Calculated properties

spinel Sn3N4 in Fd-3m, #227 by DFT (r2SCAN) => Sn 5s orbital occupancy per atom 0.9, centroid of the occupied Sn 5s PDOS (E_VBM = 0) -7.91 eV, Sn 5p orbital occupancy per atom 1.1, centroid of the occupied Sn 5p PDOS (E_VBM = 0) -3.38 eV, N 2p orbital occupancy per atom 4.3, centroid of the occupied N 2p PDOS (E_VBM = 0) -2.57 eV
CaZn2(PO4)2 in P-1 by DFT (r2SCAN) => electron Fröhlich coupling constant 2.67, electron polaron binding energy E_p 161 meV, electron polaron effective mass 0.90 m_e, hole Fröhlich coupling constant 8.68, average ħω_LO 58 meV
monoclinic Mg2 P2 Pd3 in C2/m, #12 by DFT (r2SCAN) => partial DOS of Pd 4d states at E_F per eV and Pd atom 0.25, partial DOS of P 3p states at E_F per eV and P atom 0.53
monoclinic Hf5 N3 Zr1 in C2/m, #12 by hybrid DFT (HSE06) => calculated bandgap energy 0.00 eV
La3IrGa3 in C2/m by DFT (r2SCAN) => nearest-neighbour bond length d(Ir–Ga) 2.57 Å, closest Ga–Ga contact distance 2.60 Å, nearest-neighbour bond length d(La–Ir) 3.06 Å, nearest-neighbour bond length d(La–Ga) 3.16 Å
rhombohedral B2 Hf1 K2 O6 in R-3m, #166 by DFT (r2SCAN) => r2SCAN band gap without spin-orbit coupling 4.67 eV
rhombohedral La1 P1 Se1 Sr1 in R3m, #160 by r2SCAN+rVV10 and r2SCAN => average ħω_LO 31 meV
ZnInGaO4 in R3m, In 3d5/2 core level by hybrid DFT (HSE06) => electron binding energy with the valence band edge E_v taken as zero 439.42 eV
monoclinic C6H6N2O2 in P21/c, #14 by r2SCAN+rVV10 => C 2p orbital occupancy per atom 2.5, centroid of the occupied C 2p PDOS (E_VBM = 0) -5.54 eV, H 1s orbital occupancy per atom 0.5, centroid of the occupied H 1s PDOS (E_VBM = 0) -7.28 eV, O 2p orbital occupancy per atom 4.6, centroid of the occupied O 2p PDOS (E_VBM = 0) -3.61 eV
monoclinic CmVO4 in P21/c, #14 by r2SCAN+U => site magnetic moment (max.) 6.50 Bohr magnetons, spontaneous magnetization 0.00 T, ferromagnetic stabilization energy relative to the lowest competing magnetic order -1 meV per magnetic atom
chalcopyrite TlCuSe2 by G0W0@r2SCAN => inelastic mean free path (IMFP) of 5 eV electrons from G₀W₀ 1.3 nm, G0W0 quasiparticle lifetime of holes 2 eV below the Fermi level 4.9 fs, G0W0 hole inelastic mean free path at 2 eV 0.53 nm
CsAu2F7 in C2/c, holes by r2SCAN+SOC (remark: The holes are so heavy that they may hop rather than move in bands, which the calculation assumes) => Seebeck coefficient at 600 K and a carrier concentration of 1e+18 cm⁻³ 783 μV K⁻¹, Seebeck coefficient at 600 K and a carrier concentration of 1e+19 cm⁻³ 585 μV K⁻¹, Seebeck coefficient at 600 K and a carrier concentration of 1e+20 cm⁻³ 386 μV K⁻¹, Seebeck coefficient at 600 K and a carrier concentration of 1e+21 cm⁻³ 188 μV K⁻¹
rhombohedral Hf2 Mo3 Nb1 in R-3m, #166, +2% biaxial strain in the (0001) plane by GW (G0W0@PBEsol) => near-Fermi-level density of states (DOS, window half-width ≈ 0.2 eV) 0.519 states/eV per atom
trigonal C1 Ta1 Zr1 in P31m, #157 by DFT-PBEsol => lowest zone-centre optic mode frequency (negative when imaginary) 96.03 cm⁻¹, phonon contribution to the basal-plane electrical resistivity at room temperature 104.3 uOhm cm, c-axis electron-phonon resistivity at room temperature 93.12 uOhm cm, dimensionless electron–phonon coupling λ_el-ph 0.566, mean free path l_e of conduction electrons at room temperature 2.398 nm
monoclinic In1 Na3 O6 Tl2 in C2/m, #12 by DFT-PBEsol => shear sound speed (polycrystalline) 2.531 km s⁻¹, Θ_D (elastic) 355.7 K
cubic As1 Br6 Fr2 Na1 in Fm-3m, #225 by r2SCAN+rVV10 => energy above the convex hull 20 meV atom⁻¹, volumetric mass density 5.03 g cm⁻³, ΔH_f (incl. SOC) -1.387 eV/atom